Simulation summary

Crystal & Symmetry & Theory & Result \\
\hline
SiGe & C2/m & SevenNet-l3i5 (machine-learned potential) & unit cell volume (16 atoms) 351.3 Å³ \\
CsRbInBiI6 & R3 & LDA & unit cell volume (hexagonal axes) 1340 Å³; number of atoms in the cell 30 \\
TlNa4F5 & R-3m & r2SCAN+rVV10 & unit cell volume (hexagonal axes) 403.8 Å³; number of formula units Z 3 \\
Zn2ScMg & Fm-3m & r2SCAN & unit cell volume (Z = 4) 279.3 Å³ \\
K2NpGeSe4 & P2/m & r2SCAN+rVV10 & unit cell volume (8 atoms) 226.3 Å³; volume per atom 28.29 Å³ \\
NbGa2O5 & P-1 & HSE06 & unit cell volume (Z = 8) 741.8 Å³ \\
FePd4 & I4/m & r2SCAN & unit cell volume (10 atoms) 145.2 Å³ \\
yttrium orthoaluminate & R32 & MACE-MPA-0 (machine-learned potential) & unit cell volume (hexagonal axes, Z = 6) 351.6 Å³ \\
FeB-type YNi & Pnma & PBE0 & unit cell volume 159.3 Å³; number of formula units Z 4 \\
PtIrO4 & P-3m1 & r2SCAN+rVV10 & unit cell volume 68.80 Å³; number of formula units Z 1 \\
Al2CuAg2 & R-3m & r2SCAN & unit cell volume (hexagonal axes) 230.9 Å³; number of atoms in the cell 15 \\
TlSe-type thallium indium ditelluride & - & SCAN & unit cell volume 536.6 Å³; number of atoms in the cell 16 \\